[PBE] MgF2 (space group Imma), starting from the Imma phase: calculated smallest direct gap = 6.482 eV; vs lab value: MgF2 (P42/mnm): optical gap 11.8 eV (single crystal, approximate one-photon absorption edge)
[PBE0@PBE] AlGaN2 (space group R3m), -1.6% equibiaxial strain in (0001): calculated smallest direct gap = 4.794 eV
[r²SCAN] B2NP (space group P-4m2), +1% uniaxial strain along [001], other dimensions held: calculated smallest direct gap = 0.743 eV
[HSE06@PBE] LuAsO3 (space group R-3c): calculated smallest direct gap = 1.133 eV
[HSE06] cubic TiBaO3, initialized in Pm-3m symmetry: calculated smallest direct gap = 3.154 eV; vs lab value: band gap 3.41 eV (thermal gap from high-temperature equilibrium conductivity (above 600 C), conductivity minimum vs PO2)
[GW (G₀W₀@PBEsol)] cuprite (Cu2O), uniaxially strained by +1.5% along [001]: calculated smallest direct gap = 1.214 eV; vs lab value: unstrained Cu2O (Pn-3m): band gap 2.17 eV
[HSE06@PBE] antifluorite Na2Se, +1% equibiaxial strain in (110): calculated smallest direct gap = 2.860 eV
[HSE06@PBE] Ga2SeS (space group P-3m1): calculated smallest direct gap = 2.014 eV
[PBE] rock-salt CaS, pressure: 4 GPa: calculated smallest direct gap = 2.994 eV; vs lab value: CaS (NaCl type, Fm-3m) at ambient pressure: smallest direct gap 5.34 eV (single crystal, 2 K, direct gap at X point)
[PBEsol] GaB2N2P (space group P3m1): calculated smallest direct gap = 1.169 eV
[HSE06@PBE] Al2GaP3 (11-20) surface (space group P3m1), 3.8-Å-thick slab: calculated smallest direct gap = 3.061 eV
[GW (G₀W₀@PBE)] HfZrO4 (space group I4_1/a): calculated smallest direct gap = 5.886 eV
[r²SCAN] AgLuSe2 (space group P2_12_12_1): calculated smallest direct gap = 1.602 eV
[HSE06@PBE] ZnCd2Te3 (space group I-4m2): calculated smallest direct gap = 1.612 eV
[PBE0] rock-salt BaSe (space group Fm-3m), -3% uniaxial strain along [111]: calculated smallest direct gap = 3.715 eV; vs lab value: unstrained BaSe (NaCl type, Fm-3m): smallest direct gap 3.66 eV (single crystal, 2 K, direct gap at X point)
[PBEsol] AlB2P2As (space group I-4m2): calculated smallest direct gap = 0.557 eV
[HSE06] LiSbTe2 (space group R-3m): calculated smallest direct gap = 1.068 eV
[HSE06@PBE] LiAlSbNbO6 (space group Pm): calculated smallest direct gap = 4.607 eV
[PBE0] SnSiO4 (space group I4_1md): calculated smallest direct gap = 4.686 eV
[HSE06] TiCaO2S (space group P4/mmm), with the lattice vectors of CaTiO2Se: calculated smallest direct gap = 2.412 eV
[PBE] InScLaN3 (space group Imm2), with the lattice vectors of YScInN3: calculated smallest direct gap = 0.709 eV
[PBEsol+D3(BJ)] rhombohedral NaN3, uniaxially strained by +1% along [11-20]: calculated smallest direct gap = 4.431 eV
[PBEsol] Mo2SSe3, sheet: calculated smallest direct gap = 1.589 eV
[HSE06] BaLiAs (space group P-6m2): calculated smallest direct gap = 1.225 eV